Calculated properties

With r²SCAN+rVV10, we obtain for As1 Cl6 Cu1 Fr2 [Fm-3m, #225] a DOS effective mass m_d* of the conduction band of 0.90 m₀, a 300 K effective density of conduction-band states N_C of 2.1e+19 cm⁻³, an E_CB2 − E_CB1 of 2.03 eV, a m_h* of 0.49 m₀, a valence band DOS mass of 1.4 m₀ and a 300 K effective density of valence-band states N_V of 4e+19 cm⁻³.